Computed values

SrLaNbVO6 (P21) by r²SCAN → total magnetic moment 0.00 μB per formula unit
Pu4C2Cl5 (Immm) by r²SCAN → magnetic moment 10.90 μB per formula unit
CaIr4Sn2Sb10 (P1) by r2SCAN+rVV10 → magnetic moment per formula unit 0.00 μB
CrCo2Ir (P4/mmm) by r²SCAN → total spin moment 0.8 μB/formula unit
Ca3Ir2Sn2 (Pbcm) by r2SCAN+rVV10 → total moment μ_tot 0.00 μB per formula unit
K2MgSc2S5 (R3m) by r2SCAN+rVV10 → total magnetic moment 0.00 μB/formula unit
KCuZnP4 (Fdd2) by GGA-PBE → total spin moment per formula unit 0.00 μB
cubic antiperovskite MgNi3C by PBE+D3 → total magnetic moment 0.00 μB/formula unit
Zr3VS8 (R-3m) by r2SCAN+rVV10 (remark: another spin order may be lower) → total magnetic moment per formula unit 1.00 μB
C10H20Cl2CuN4O10 (P-1) by r2SCAN+rVV10 → total spin moment 1.00 μB/formula unit
ZnSnSbAs (Cc) by r2SCANh → total moment μ_tot 0.00 μB per formula unit
NaTlCr2O4 (C2/m) by GGA-PBE → total spin moment 0.00 μB/formula unit
Ir5Co7 (P3m1) by r²SCAN (remark: not the ground state) → magnetic moment 15.48 μB per formula unit
Pd3Te2 (Cmcm) by r²SCAN → magnetic moment per formula unit 0.00 μB
RbSbO3 (R-3) by r2SCAN+rVV10 → total spin moment 0.00 μB per formula unit
Cs3Na2CeBr9 (P-3m1) by r2SCAN+rVV10 → total spin moment per formula unit 0.00 μB
VAu2 (Immm) by HISS (remark: not the ground state) → total magnetic moment 2.78 μB/formula unit
Fe3Pd2 (P4/mmm) by GGA-PBE → total magnetic moment 9.14 μB per formula unit
NaAlSiC2 (P3m1) by HSE06 → magnetic moment per formula unit 0.00 μB
NaBiHf2O6 (Pmn21) by HSE06 → total magnetic moment 0.00 μB per formula unit
rubidium germanium chloride (Pna21) by r2SCAN+rVV10 → net moment 0.00 μB/formula unit
VMoI6 (P-31m) by RPBE (remark: another spin order may be lower) → net moment 4.26 μB/formula unit
SrMnGe (P4/nmm) by HSE06 (remark: other calculations of this phase find no net moment) → magnetic moment 3.85 μB/formula unit
CsLa18O27 (C2/m) by r²SCAN → net moment 0.00 μB/formula unit